{"formula": "GdOF", "sg": "R-3m", "xc": "r2SCAN", "effective mass of conduction electrons within the a–b plane [m_0]": 5.7}
{"formula": "hexagonal Zr₆CoIn₂", "sg": "P6̄2m", "xc": "r2SCAN", "bulk modulus K [GPa]": 105}